First-principles data

magnesium niobium nitride Mg2NbN3 (C2/c); r2SCAN; calculated band gap: 0.70 eV
NaCl-type barium sulfide; HSE06; calculated band gap: 3.12 eV; vs measured: band gap = 3.78 eV (rock salt, indirect)
Pd3Pt2 (I4/mmm); HSE06; calculated band gap: 0.00 eV
gold indium oxide Au2InO4 (I41/a); optB88-vdW; calculated band gap: 0.00 eV
cadmium manganese selenide CdMnSe2 (Pna21); HSE06; calculated band gap: 2.48 eV
ordered Cd0.75Hg0.25Se (R3m); r2SCAN; calculated band gap: 0.40 eV
sodium holmium telluride NaHoTe2 (R-3m); HSE06 (remark: 4f levels left out); calculated band gap: 1.79 eV
CdAlSbTe (R3m), on the lattice of ZnAlSbTe; evGW0@r2SCAN; calculated band gap: 2.39 eV
barium thulium oxide BaTm2O4 (Pnma); HSE06 (remark: 4f levels left out); calculated band gap: 4.81 eV
Y2Hf2Ir3 (R-3m); TM; calculated band gap: 0.00 eV
Zr12Sn2RuO28(PO4) (I-42m); HSE06; calculated band gap: 2.65 eV
C6Br4O6Ru2 (C2/m), at 2 GPa; r2SCAN+D3(BJ)-ATM; calculated band gap: 2.55 eV
barium indium antimonide BaIn4Sb2 (C2/m); HISS; calculated band gap: 0.00 eV
Ti2NbMo5 (P4/mmm); SOGGA11; calculated band gap: 0.00 eV
Co0.75Ga1.25O3 (C2/m), random solid solution; HSE06; calculated band gap: 2.97 eV
sodium bismuth zirconium oxide NaBiZr2O6 (Imm2); DD-RSH-CAM+SOC; calculated band gap: 4.49 eV
CmAt3 (R-3); HSE06; calculated band gap: 3.25 eV
lanthanum silver fluoride La2AgF8 (C2/m); HSE06; calculated band gap: 3.06 eV
rubidium plutonium selenide RbPuSe4 (P4/nbm); HSE06; calculated band gap: 1.75 eV
Ti3SiO (Cmcm); PBEsol+DMFT; calculated band gap: 0.00 eV
vanadium dioxide (VO2) (Pbca); HSE06; calculated band gap: 1.86 eV; vs measured: VO2 (P21/c): band gap = 0.7 eV (300 K)
tantalum selenide Ta5Se4 (I4/m); HSE12s; calculated band gap: 0.00 eV
BaMgIn intermetallic (Pnma); r2SCAN; calculated band gap: 0.00 eV
Mg2(PO4)Cl (Pna21); HSE06; calculated band gap: 6.86 eV